monoclinic NaNiO₂ (sodium nickelate) (No. 14), +1.5% [100]/[010] shear strain by PBEsol+DMFT => coefficient of the T-linear term in the electronic heat capacity 38.216 mJ/(mol K²)
monoclinic Au1 Ga1 N1 Sr2 (No. 11) by r²SCAN => convex hull distance ΔE_hull 51 meV per atom, cohesive energy Ec 3.65 eV/atom, D(EF) 0.60 per eV per atom, bare Sommerfeld coefficient 7.05 mJ/(mol K²), volumetric mass density 6.42 g cm⁻³, formation energy E_f calculated with spin–orbit coupling (SOC) -0.731 eV/atom
KTlBr2 (P4/mmm) by GGA-PBEsol => direction-averaged CLTE at 300 K 37.47 ppm/°C, thermodynamic Grüneisen parameter γth at 300 K 1.745, heat capacity at constant pressure (300 K) 104.44 J/(mol K), standard entropy at 298.15 K 218.40 J/(mol K)
tetragonal Ge1 Ni7 P2 (No. 139) by r²SCAN => convex hull distance ΔE_hull 2 meV per atom, cohesive energy Ec 4.75 eV/atom, D(EF) 0.54 per eV per atom, bare Sommerfeld coefficient 12.6 mJ/(mol K²), volumetric mass density 7.94 g cm⁻³
TiCu3Al2 (P4/mmm) by PBEsol+DMFT => coefficient of the T-linear term in the electronic heat capacity 13.284 mJ/(mol K²)
orthorhombic La1 Pd2 Zn5 (No. 71) by r²SCAN => convex hull distance ΔE_hull 72 meV per atom, cohesive energy Ec 2.90 eV/atom, D(EF) 0.43 per eV per atom, bare Sommerfeld coefficient 8.16 mJ/(mol K²), volumetric mass density 7.88 g cm⁻³
monoclinic Co3 Ni2 Pt1 (100) (No. 12), 11.4 Å thick layer by PBEsol+DMFT => coefficient of the T-linear term in the electronic heat capacity 155.76 mJ/(mol K²)
GdAgSn (P63mc) by r²SCAN, quasi-harmonic to first order, at constant pressure, with the electrons' part, if any => heat capacity at constant pressure at 300 K (r2SCAN) 75.0 J/(mol K)
monoclinic Li4 N6 Si2 Yb3 (No. 12) by r²SCAN => convex hull distance ΔE_hull 101 meV per atom, cohesive energy Ec 4.48 eV/atom, D(EF) 0.09 per eV per atom, bare Sommerfeld coefficient 3.1 mJ/(mol K²), volumetric mass density 6.86 g cm⁻³, formation energy E_f calculated with spin–orbit coupling (SOC) -1.111 eV/atom
hexagonal C1 In1 V2 (No. 194) by PBEsol+DMFT => coefficient of the T-linear term in the electronic heat capacity 6.940 mJ/(mol K²)
monoclinic Al2 Cu1 Y2 (No. 12) by r²SCAN => convex hull distance ΔE_hull 32 meV per atom, cohesive energy Ec 4.31 eV/atom, D(EF) 0.55 per eV per atom, bare Sommerfeld coefficient 6.40 mJ/(mol K²), volumetric mass density 4.52 g cm⁻³
monoclinic O3 V1 (No. 12) by r²SCAN+rVV10 => vibrational entropy S_vib at T = 50 K 9.2 J/(mol K), vibrational entropy S_vib at T = 100 K 26.4 J/(mol K), vibrational entropy S_vib at T = 200 K 58.8 J/(mol K), vibrational entropy S_vib at T = 298 K 84.8 J/(mol K), vibrational entropy S_vib at T = 600 K 142.0 J/(mol K), vibrational entropy S_vib at T = 1000 K 189.2 J/(mol K)
A15 Zr₃Au (No. 223) by r²SCAN => constant-volume heat capacity at 50 K 39.6 J/(mol K), constant-volume heat capacity at 100 K 74.8 J/(mol K), constant-volume heat capacity at 200 K 92.4 J/(mol K), constant-volume heat capacity at 298 K 96.4 J/(mol K), constant-volume heat capacity at 600 K 98.8 J/(mol K), constant-volume heat capacity at 1000 K 99.6 J/(mol K)
Ra5GeBr5 (C2/m) by r²SCAN+rVV10 => convex hull distance ΔE_hull 71 meV per atom, cohesive energy Ec 3.58 eV/atom, D(EF) 0.35 per eV per atom, bare Sommerfeld coefficient 9.1 mJ/(mol K²), volumetric mass density 5.50 g cm⁻³, formation energy E_f calculated with spin–orbit coupling (SOC) -1.772 eV/atom
trigonal O6 Rh1 Ru1 Sr1 (No. 149) by r²SCAN => vibrational entropy S_vib at T = 50 K 15.3 J/(mol K), vibrational entropy S_vib at T = 100 K 49.5 J/(mol K), vibrational entropy S_vib at T = 200 K 119.7 J/(mol K), vibrational entropy S_vib at T = 298 K 181.8 J/(mol K), vibrational entropy S_vib at T = 600 K 315.9 J/(mol K), vibrational entropy S_vib at T = 1000 K 425.7 J/(mol K)
hexagonal Ge1 Ru1 Sc1 (No. 189), element: Ge by r²SCAN, harmonic, at constant volume => harmonic heat capacity CV at 298 K (r2SCAN) 69.0 J/(mol K)